DFT results

Q: What does r2SCAN with HSE06 band edges give for the point defect V(Cr) in tetragonal SrCrO4 in I4_1/a, No. 88?
A: The ε(0/-) − E_v is 3.43 eV, the E_c − ε(0/-) is 0.42 eV, the ε(-/2-) − E_v is 3.75 eV and the E_c − ε(-/2-) is 0.10 eV.

Q: What does HSE06 give for the point defect H(i) in trigonal BiI3 in P-31m, No. 162?
A: The ε(+/-) − E_v is 1.99 eV and the E_c − ε(+/-) is 0.89 eV.

Task: estimate the PBE0 result for the N(O)–La(Zr) complex in zircon-type ZrSiO4 (remark: La_Zr–N_O(+5) may not be converged; La_Zr–N_O(+4) may not be converged; the host may rearrange around La_Zr–N_O(+4); the host may rearrange around La_Zr–N_O(+5)).
Answer: ε(5+/4+) − E_v 0.60 eV

Task: estimate the r2SCAN with HSE06 band edges result for F on O's site in MgHf2O5 in Cmcm (site 8f at 0 0.05 0.11).
Answer: ε(+/0) − E_v 5.46 eV and E_c − ε(+/0) 1.00 eV

Task: estimate the HSE06 result for the point defect C(P) in monoclinic Ag3P11 in Cm, No. 8 (crystallographic site 4b, atomic coordinates (0.33, 0.28, 0.27)).
Answer: ε(0/-) − E_v 0.04 eV and E_c − ε(0/-) 1.40 eV

Q: What does DD-RSH-CAM give for the point defect H(i) in monoclinic CaZn3O4 in Cm, No. 8?
A: The ε(+/0) − E_v is 4.47 eV and the E_c − ε(+/0) is 0.04 eV.

Q: What does r2SCAN with HSE06 band edges give for the point defect Al(Mg) in cubic Mg2Si (remark: further charges may be stable)?
A: The ε(+/0) − E_v is 0.55 eV and the E_c − ε(+/0) is 0.01 eV.

Q: What does DD-RSH-CAM give for Zr on Y's site in Y3GaS6 in Cmc21 (site 4a at 0 0.1 0)?
A: The ε(+/0) − E_v is 2.79 eV, the E_c − ε(+/0) is 0.75 eV, the ε(0/-) − E_v is 2.96 eV and the E_c − ε(0/-) is 0.58 eV.

Task: estimate the PBE0 result for La on Al's site next to interstitial H in α-Al2O3 in R-3c (remark: the host may rearrange around La_Al–H_i(+3)).
Answer: ε(3+/2+) − E_v 0.48 eV

Task: estimate the r2SCAN with HSE06 band edges result for the point defect V(O) in trigonal Ba3CdTa2O9 in P-3m1, No. 164 (6i site at (0.18, 0.82, 0.69)) (remark: further charges may be stable).
Answer: ε(2+/0) − E_v 3.40 eV and E_c − ε(2+/0) 1.70 eV

Task: estimate the HSE06 result for interstitial Li in Li2O in Fm-3m.
Answer: ε(+/0) − E_v 6.52 eV and E_c − ε(+/0) 0.14 eV

Task: estimate the r2SCAN with HSE06 band edges result for the point defect Te(Sb) in half-Heusler VRuSb in F-43m, No. 216.
Answer: ε(+/0) − E_v 1.16 eV and E_c − ε(+/0) 0.00 eV

Q: What does HSE06 give for the point defect N(O) in cubic Zn2Ti3O8 in P4_332, No. 212 (8c lattice site at (0.39, 0.39, 0.39) in reduced coordinates) (remark: further charges may be stable)?
A: The ε(3+/2+) − E_v is 1.75 eV, the E_c − ε(3+/2+) is 2.66 eV, the ε(2+/-) − E_v is 1.84 eV and the E_c − ε(2+/-) is 2.57 eV.

Q: What does r2SCAN+rVV10 with HSE06 band edges give for As on Se's site in 3R-WSe2 in R3m (site 3a at 0 0 0.25)?
A: The ε(0/-) − E_v is 0.09 eV and the E_c − ε(0/-) is 1.45 eV.

Task: estimate the DD-RSH-CAM result for the point defect Mn(Ag) in monoclinic AgAuCl4 in C2/c, No. 15 (remark: further charges may be stable).
Answer: ε(+/0) − E_v 2.19 eV, E_c − ε(+/0) 0.71 eV, ε(0/-) − E_v 2.41 eV and E_c − ε(0/-) 0.48 eV

Task: estimate the HSE06 result for the point defect I(Se) in monoclinic CsGaSe3 in P2_1/c, No. 14 (site multiplicity 4, Wyckoff letter e, coordinates 0.5 0.67 0.69).
Answer: ε(+/-) − E_v 1.32 eV and E_c − ε(+/-) 1.41 eV